Computed values

[r2SCAN meta-GGA] Ca3 Cu2 Mg2 P4 [P-3m1, #164]: magnetic moment per formula unit = 0.00 μB
[r2SCAN+rVV10] B2 Hf1 Ta1 [Amm2, #38]: magnetic moment per formula unit = 0.00 μB
[HSE06 hybrid DFT] La5AsP3 [Cm]: magnetic moment per formula unit = 0.00 μB
[HSE06 hybrid DFT] Mn4Ni4BiSb3 [P-43m] (remark: another spin order may be lower): magnetic moment per formula unit = 16.81 μB